Simulation summary

r2SCAN predicts that orthorhombic Ca-Zn-Al compound Ca6ZnAl2 (Immm, #71) has a convex hull distance ΔE_hull of 77 meV/atom, an E_coh per atom of 2.48 eV atom⁻¹, a DOS(E_F) of 0.78 per eV per atom, a band-structure Sommerfeld coefficient γ_band of 16.56 mJ/(mol K²) and a density ρ of 2.07 g cm⁻³.
r2SCAN gives hexagonal Zr-Nb-Rh compound ZrNbRh6 (P63/mmc, #194) a convex hull distance ΔE_hull of 13 meV/atom, an E_coh per atom of 6.24 eV atom⁻¹, a DOS(E_F) of 0.71 per eV per atom, a band-structure Sommerfeld coefficient γ_band of 13.44 mJ/(mol K²) and a density ρ of 11.25 g cm⁻³.
r2SCAN predicts that tetragonal USiSe (I4/mmm, #139) has a convex hull distance ΔE_hull of 83 meV/atom, an E_coh per atom of 5.22 eV atom⁻¹, a DOS(E_F) of 0.71 per eV per atom, a band-structure Sommerfeld coefficient γ_band of 5.01 mJ/(mol K²), a density ρ of 8.79 g cm⁻³ and a formation energy E_f calculated with spin–orbit coupling (SOC) of -1.016 eV atom⁻¹. Experimentally, USiSe (tetragonal, P4/nmm) has a density of 8.98 g/cm³ (X-ray density).
r2SCAN predicts that tetragonal Y-Mg-Rh-Ga compound YMgRh4Ga2 (P4/mmm, #123) has a convex hull distance ΔE_hull of 34 meV/atom, an E_coh per atom of 4.94 eV atom⁻¹, a DOS(E_F) of 0.26 per eV per atom, a band-structure Sommerfeld coefficient γ_band of 4.88 mJ/(mol K²) and a density ρ of 9.09 g cm⁻³.